Simulation summary

Within r²SCAN, Ac2Au4ZnSi3 in P-4m2 is found to have a mean Bader basin volume (Ac) of 24.0 Å³, a mean Bader basin volume (Au) of 24.0 Å³, a mean Bader basin volume (Zn) of 14.4 Å³ and a mean Bader basin volume (Si) of 16.5 Å³.
Within r²SCAN, La2Ni3Rh in R-3m is found to have a mean Bader basin volume (La) of 19.4 Å³, a mean Bader basin volume (Ni) of 14.5 Å³ and a mean Bader basin volume (Rh) of 18.7 Å³.
Within r2SCAN+rVV10, C4H5CuN2S3 in P2_1/c is found to have a mean Bader basin volume (Cu) of 13.4 Å³, a mean Bader basin volume (C) of 8.8 Å³, a mean Bader basin volume (N) of 16.1 Å³, a mean Bader basin volume (H) of 5.4 Å³ and a mean Bader basin volume (S) of 24.9 Å³.
Within r2SCAN+U, VAmSiO5 in P-1 is found to have a mean Bader basin volume (Am) of 17.6 Å³, a mean Bader basin volume (V) of 7.8 Å³, a mean Bader basin volume (Si) of 2.8 Å³ and a mean Bader basin volume (O) of 13.4 Å³.